DFT results

Formula	Space group	Method	Calculated smallest direct gap from G0W0 with spin-orbit coupling [eV]	Calculated G0W0+SOC direct–fundamental gap difference [eV]
Al2GeO5	C2/c	G0W0 from r²SCAN (with r²SCAN's spin-orbit coupling added)	7.45	0.03
Mg3ZnSe4	P-43m	G0W0 from r²SCAN (with r²SCAN's spin-orbit coupling added)	3.92	0.00
Mg2HgZnS4	I-42m	G0W0 from r²SCAN (with r²SCAN's spin-orbit coupling added)	3.28	0.00
WMoS4	Pmma	G0W0 from r²SCAN (with r²SCAN's spin-orbit coupling added)	1.94	0.48
Li2Y2B2TeO10	P21/c	G0W0 from r²SCAN (with r²SCAN's spin-orbit coupling added)	6.45	0.07
MgInAlS4	Imma	G0W0 from r²SCAN (with r²SCAN's spin-orbit coupling added)	3.09	0.00
SrPtTeO6	P312	G0W0 from r²SCAN (with r²SCAN's spin-orbit coupling added)	4.51	0.04
Tl2MgSnTe4	I-42m	G0W0 from r²SCAN (with r²SCAN's spin-orbit coupling added)	1.19	0.03